Calculations on CaPdSn2 in Cmcm with DFT-PBEsol yield a volume of the unit cell of 362.2 Å³ and a number of atoms in the cell of 16.
Calculations on W16AgAu in C2/m with DFT (r2SCAN) yield a volume of the unit cell of 580.0 Å³ and a number of formula units Z of 2.
Calculations on Nb3WSe6 in R3 with DFT (r2SCAN) yield a volume of the unit cell (hexagonal axes, Z = 3) of 619.0 Å³.
Calculations on ordered Hf0.5Zr1.5Hg in P4mm with HISS yield a volume of the unit cell (6 atoms) of 133.3 Å³ and a volume per atom of 22.21 Å³.
With hybrid DFT (HSE06), we obtain for kesterite-type Cu2ZnSiSe4 a volume of the unit cell of 344.5 Å³ and a number of formula units Z of 2.
With DFT (r2SCAN), we obtain for damiaoite (PtIn2) a volume of the unit cell of 263.5 Å³ and a number of formula units Z of 4.
Calculations on MgZn2Hg3S5Se in Cm with PET-OMAD-S (machine-learned potential) yield a volume of the unit cell (24 atoms) of 555.8 Å³.
With DFT (r2SCAN), we obtain for Ba3Si6O12N2 in P-3 a volume of the unit cell of 317.9 Å³ and a number of formula units Z of 1.
With r2SCAN+rVV10, we obtain for Li2RhPb in F-43m a volume of the unit cell (Z = 4) of 255.0 Å³.
With DFT (r2SCAN), we obtain for ScPt2Si2 in P4/nmm a volume of the unit cell (10 atoms) of 161.4 Å³.
Calculations on Cs2SrZn2Se3S in Cm with DFT-PBEsol yield a volume of the unit cell (18 atoms) of 529.1 Å³ and a volume per atom of 29.40 Å³.
Calculations on PNO in P-4 with DFT-PBEsol yield a volume of the unit cell of 151.9 Å³ and a number of atoms in the cell of 12.
With MACE-MPA-0 (machine-learned potential), we obtain for Y3AlN4 in R3m a volume of the unit cell (hexagonal axes, Z = 3) of 401.4 Å³ and a volume per atom of 16.73 Å³.
With r2SCAN+D4, we obtain for GaSiP in Cm a volume of the unit cell (Z = 4) of 239.9 Å³ and a volume per atom of 19.99 Å³.
Calculations on BaMg2S3 in P-3m1 with PET-MAD-S 1.6 (machine-learned potential) yield a volume of the unit cell (Z = 1) of 132.5 Å³ and a volume per atom of 22.09 Å³.
With PET-OMat-S (machine-learned potential), we obtain for GaAl5P3As3 in Cm a volume of the unit cell of 531.9 Å³ and a number of atoms in the cell of 24.
With DFT (r2SCAN), we obtain for Na2PtS2 in Cmc2_1 a volume of the unit cell of 400.2 Å³ and a number of atoms in the cell of 20.
Calculations on LaFClI in R3m with PBEsol+D3(BJ) yield a volume of the unit cell (hexagonal axes, 12 atoms) of 307.3 Å³.
Calculations on PrNi in Cmcm with RPBE yield a volume of the unit cell of 187.8 Å³ and a number of formula units Z of 4.
Calculations on Mo2Si in I4/mcm with DFT (LDA) yield a volume of the unit cell of 168.5 Å³ and a number of atoms in the cell of 12.
With hybrid DFT (HSE06), we obtain for HgZn2Sn2Te5 in Imm2 a volume of the unit cell of 555.8 Å³ and a number of formula units Z of 2.
With MACE-MPA-0 (machine-learned potential), we obtain for ordered Zr0.75Ti0.25O2 in I-42m a volume of the unit cell of 277.1 Å³, a number of atoms in the cell of 24 and a volume per atom of 11.55 Å³.
With PET-OMat-S (machine-learned potential), we obtain for InGaAlP3 in P3m1 a volume of the unit cell (Z = 1) of 135.9 Å³.
Calculations on In8SnPb in C2/m with SG4 yield a volume of the unit cell (20 atoms) of 519.8 Å³.
Calculations on MgZnHf2O6 in R3 with MACE-MPA-0+D3(BJ) (machine-learned potential) yield a volume of the unit cell (hexagonal axes) of 348.2 Å³ and a number of atoms in the cell of 30.
Calculations on Ti2MoCu in P4/mmm with DFT-PBEsol yield a volume of the unit cell (Z = 1) of 58.87 Å³.
With DFT-PBEsol, we obtain for SrCrO2 in P4/mmm (remark: not the ground state) a volume of the unit cell of 53.05 Å³ and a number of atoms in the cell of 4.
Calculations on Pb6SSe4Te in P3m1 with hybrid DFT (HSE06) yield a volume of the unit cell of 356.6 Å³ and a number of formula units Z of 1.
Calculations on C18H17N3O in P2_1/m with r2SCAN+rVV10 yield a volume of the unit cell of 730.1 Å³ and a number of formula units Z of 2.
With hybrid DFT (HSE06), we obtain for Ca3Sc4O8 in R-3m a volume of the unit cell (hexagonal axes) of 567.0 Å³ and a number of formula units Z of 3.
With PET-MAD-S 1.6 (machine-learned potential), we obtain for NaKSeS in P3m1 a volume of the unit cell of 114.5 Å³, a number of formula units Z of 1 and a volume per atom of 28.62 Å³.
Calculations on rock-salt ZrC in Fm-3m with DFT-PBEsol yield a volume of the unit cell of 101.4 Å³ and a number of formula units Z of 4.